First-principles data

[DFT-r2SCAN] CaYIrPd in #216: states at Fermi level with spin-orbit coupling = 0.13 per eV per atom